DFT results

We ran r²SCAN on TmTaOs2 (space group P4/mmm) and found that its unit cell volume (4 atoms) is 69.20 Å³.
When Sc3TaN4 (space group P63/mmc) is calculated with r²SCAN, the unit cell volume (16 atoms) is 175.8 Å³.
When Li2CaTa2O7 (space group I4/mmm) is calculated with GGA-PBEsol, the unit cell volume is 279.8 Å³, the number of atoms in the cell is 24 and the volume per atom is 11.66 Å³.
We ran r²SCAN on Hg3SnS2F6 (space group P-3m1) and found that its unit cell volume is 223.0 Å³ and its number of atoms in the cell is 12.